K3CrO4 (space group Fmm2) by DFT-HSE06 → Young's modulus in HSE06 40 GPa, shear modulus in HSE06 16 GPa, bulk modulus 30.8 GPa
SrLa2Y2O7 (space group Cmc21) by DFT-HSE06 → Young's modulus in HSE06 142 GPa, shear modulus in HSE06 54 GPa, bulk modulus 122.4 GPa